Calculated properties

DFT-r2SCAN run on Mn3O(PO4)3 [P2_1/m], (001) face, terminated by half a layer of O, with O, 2 O, Mn, P, P, Mn, 2 O, O, 2 O, O, P, MnO2, OP, 3 O, O, 2 Mn, O, 3 O, OP, MnO2, P, O, 2 O, O, 2 O, Mn, P, P, Mn, 2 O, O, 2 O and O beneath finished: work function = 7.70 eV
r²SCAN+rVV10 run on AcCuSb2 [I4/mmm], (107) surface finished: work function = 3.90 eV
vdW-DF-cx run on La2Zr3Zn2 [R3m], (11-20) face, 5.1 Å film finished: work function = 2.35 eV
DFT-r2SCAN run on La3Ni3Zn [Cmcm], (001) surface, ending in LaNi over La finished: work function = 2.60 eV
DFT-r2SCAN run on skutterudite IrP3, (110) face, terminated by 2 P, with Ir2P2 beneath finished: work function = 5.20 eV
DFT-r2SCAN run on CaV4O8 [Cm], (001) face, terminated by half a layer of O, with V, O, O and O beneath finished: work function = 4.75 eV
DFT-PBEsol run on Pd4Au3 [Immm], (010) surface, 3.9 Å film finished: work function = 5.34 eV
DFT-r2SCAN run on LaTi2Al20 [Fd-3m], (111) face, La-terminated, with 3 Al beneath finished: work function = 3.55 eV
DFT-r2SCAN run on Al7C3N3 [P6_3mc], (10-11) face, Al-terminated, with AlC beneath finished: work function = 3.92 eV
DFT-r2SCAN run on YCo2RhSi2 [Imma], (011) face, Y-terminated, with 2 Co beneath finished: work function = 4.01 eV
DFT-HSE06 run on Ti3TaAl2C2 [P3m1], (11-20) face, 7.6 Å film finished: work function = 3.19 eV
DFT-r2SCAN run on Ti6Si2P [P-62m], (0001) face, Ti3Si2-terminated, with Ti3P beneath finished: work function = 3.91 eV